pyrite-type ruthenium diselenide
functional: MACE-MPA-0 (machine-learned potential)
unit cell volume (Z = 4): 218.1 Å³
volume per atom: 18.18 Å³

GdBiSe3 in R3c
functional: r2SCAN+rVV10
unit-cell volume (hexagonal axes, 30 atoms): 902.1 Å³

YLuS3 in R32, rhombohedral
functional: MACE-MPA-0 (machine-learned potential)
volume of the unit cell (hexagonal axes, 30 atoms): 739.5 Å³

Fr2MgSe2 in Ibam, orthorhombic
functional: DFT (r2SCAN)
unit cell volume: 783.3 Å³
number of atoms in the cell: 20

Ni2C in Pnnm, orthorhombic
functional: DFT-PBEsol
unit cell volume: 55.22 Å³
number of formula units Z: 2
volume per atom: 9.204 Å³

monoclinic lithium manganese(III) oxide
functional: DFT (r2SCAN)
remark: not the ground state
volume of the conventional unit cell (Z = 2): 73.84 Å³

Ag2PF8 in C2/m, monoclinic
functional: rev-vdW-DF2
cell volume V (22 atoms): 304.4 Å³

InB3P2Sb2 in P-4m2, tetragonal
functional: PET-OMat-S (machine-learned potential)
volume of the unit cell: 146.1 Å³
number of formula units Z: 1
volume per atom: 18.26 Å³

Sr2SnO4 (strontium orthostannate) in Fddd, orthorhombic
functional: SG4
volume of the conventional unit cell (Z = 8): 977.5 Å³
volume per atom: 17.45 Å³

TaWRu4Pt2 in C2/m, monoclinic
functional: r2SCAN+SOC
unit cell volume (Z = 2): 232.9 Å³
volume per atom: 14.56 Å³

ordered Ca2Sb0.5As0.5 in I4mm, tetragonal
functional: DFT-PBEsol
unit-cell volume: 342.9 Å³
number of atoms in the cell: 12

ordered Zn0.5Cd0.5Ti2O5 in Amm2, orthorhombic
functional: SG4
unit cell volume: 444.5 Å³
number of atoms in the cell: 32

PbFCl-type neodymium oxychloride
functional: DFT (r2SCAN)
volume of the unit cell: 111.7 Å³
number of formula units Z: 2

NbCo2Al in P4/mmm, tetragonal
functional: SevenNet-0 (machine-learned potential)
volume of the unit cell: 52.45 Å³
number of atoms in the cell: 4

Ag2SbGaSe4 in Fmm2, orthorhombic
functional: DFT-PBEsol
remark: doubtful: it relaxed to a cell whose proportions differ from the given one's by over 8%
volume of the unit cell: 816.9 Å³
number of atoms in the cell: 32

ilmenite NaSbO3 in R-3
functional: DFT (r2SCAN)
unit-cell volume (hexagonal axes): 388.8 Å³
number of atoms in the cell: 30

ScRh3Ga2 in Cmmm, orthorhombic
functional: DFT (r2SCAN)
unit cell volume (Z = 2): 172.6 Å³

HfMo3C4 in Cmmm, orthorhombic
functional: r2SCAN-L
volume of the unit cell: 174.2 Å³
number of atoms in the cell: 16
volume per atom: 10.89 Å³

Sn2SSe in R-3m, rhombohedral
functional: DFT-PBEsol
cell volume V (hexagonal axes): 599.2 Å³
number of formula units Z: 6

Zr4Mo in I4/m
functional: PET-OMAD-S (machine-learned potential)
cell volume: 206.4 Å³
number of atoms in the cell: 10

BaAl(BO3)F2 (BABF) in P63/m, hexagonal
functional: r2SCAN+rVV10
volume of the conventional unit cell: 190.4 Å³
number of atoms in the cell: 16

HgTlTe in Pnma, orthorhombic
functional: DFT-PBEsol
cell volume: 347.1 Å³
number of atoms in the cell: 12

Sn2Si3 in Imma, orthorhombic
functional: GFN1-xTB (tight binding)
cell volume: 515.0 Å³
number of formula units Z: 4

stannite Ag2ZnSiSe4
functional: r2SCAN+D3(BJ)-ATM
cell volume V: 381.1 Å³
number of atoms in the cell: 16